Computed values

* sodalite-type WAl₆Ca₄O₁₆ (I-43m, no. 217): revTPSS isotropic modulus of rigidity 34.5 GPa, Young's modulus (isotropic average) 90.9 GPa, Poisson's ratio of a randomly oriented polycrystal 0.320, stiffness matrix element C11 108 GPa, stiffness matrix element C12 72.2 GPa, stiffness matrix element C13 72.2 GPa
* kosmochlor (CrNaSi₂O₆): BLYP isotropic modulus of rigidity 70.6 GPa, Young's modulus (isotropic average) 176 GPa, Poisson's ratio of a randomly oriented polycrystal 0.246, stiffness matrix element C11 194 GPa, stiffness matrix element C12 80.0 GPa, stiffness matrix element C13 51.5 GPa